Formula  Symmetry  Functional  Result
KBiHf2O6  Amm2  MACE-MPA-0+D3(BJ) (machine-learned potential)  volume of the conventional unit cell (Z = 2) 284.9 Å³
Cu4Au5Ga  P4/mmm  r²SCAN  volume of the conventional unit cell (10 atoms) 149.4 Å³
CaVZnF6  P312  AM05  cell volume 120.6 Å³; number of formula units Z 1
WB4  P63/mmc  B3LYP  unit-cell volume 83.70 Å³; number of atoms in the cell 10